CaSc₄Se₅ (space group #12)
functional: DFT (r2SCAN)
daylight through a 10 nm film: 81 %
width of hyperbolic range: 0.25 eV
mean interband ε2 from 800 to 2500 nm: 26

AgCaO₄V (space group #62)
functional: DFT (r2SCAN)
elastic constant (C44): 20.3 GPa
elastic constant (C55): 30.6 GPa
elastic constant (C66): 41.2 GPa

orthorhombic AlGaN₂(100) [wurtzite (11-20)]/monoclinic BiO₂(100)
functional: r2SCAN+rVV10 with HSE06 band edges
valence offset (film less substrate): 1.00 eV
conduction offset (film less substrate): 3.08 eV

hafnium disulfide (space group #194), Ta at the Hf position (TaHf)
functional: r2SCAN+rVV10 with HSE06 band edges
remark: further charges may be stable
emission width at 300 K (hole capture at charge 0): 0.31 eV

MnNiS₂ (space group #115)
functional: rev-vdW-DF2
volume: 16.1 Å³ per atom

BF₇Sn₂ (space group #62)
functional: r2SCAN+rVV10
bulk modulus: 21 GPa

Al₂As₂In₃P₃ (space group #44)
functional: PET-MAD-S 1.6 (machine-learned potential)
volume: 24.5 Å³ per atom

MgSr₃Zn (space group #63)
functional: DFT (r2SCAN)
nearest neighbours (Sr–Mg): 3.48 Å
nearest neighbours (Sr–Zn): 3.48 Å

AuBi₂La (space group #129)
functional: r2SCAN+rVV10
width of hyperbolic range: 0.00 eV
mean interband ε2 from 800 to 2500 nm: 28

AgGaS₃Zn (space group #8), Sr at the Ag position (SrAg)
functional: hybrid DFT (HSE06)
transition level above valence band (+1/0): 1.90 eV
transition level below conduction band (+1/0): 0.03 eV

Ba5AlAt5 (space group C2/m)
functional: r2SCAN+rVV10
states at the Fermi level per eV per atom of its element (Ba 5d): 0.22
states at the Fermi level per eV per atom of its element (Al 3p): 0.71
states at the Fermi level per eV per atom of its element (At 6p): 0.011

Ag₄O₃Se₂ (space group #198)
functional: hybrid DFT (HSE06)
calculated band gap: 1.24 eV

Ba₃OSb (space group #221)
functional: r2SCAN+rVV10
plasma frequency: 3.47 eV
rms Fermi velocity: 5.22 ×10⁵ m/s
resistivity times mean free path: 22.0 ×10⁻¹⁶ Ω m²

Pt₂S₃Se₃Ti (space group #146), superlattice period 1 + 1
functional: rev-vdW-DF2
formation energy: -0.65 eV per atom

AlCrMnO₄ spinel (space group #74)
functional: r2SCAN+U
electron density of states mass: 0.68 m_e
effective density of conduction states at 300 K: 1.4e+19 per cm³
distance to the next conduction band of its spin: 0.28 eV
distance to the conduction bottom of the other spin: 0.48 eV
hole mass: 1.4 m_e
hole density of states mass: 1.3 m_e

AuLaSe₂ (space group #57)
functional: r2SCAN+rVV10
hole mass (along a): 0.55 m_e
hole mass (along c): 1.2 m_e
hole mass (along b): 2.3 m_e